Simulation summary

DFT (PBEsol) run on PtCu2Al4 intermetallic in Cmmm, #65 finished: lowest zone-center optical phonon frequency (negative if imaginary) = 93.52 1/cm, direction-averaged CLTE at 300 K = 12.26 ppm/°C, Grüneisen parameter at 300 K = 1.941, Cp (300 K) = 162.96 J/(mol K), standard entropy at 298.15 K = 204.12 J/(mol K)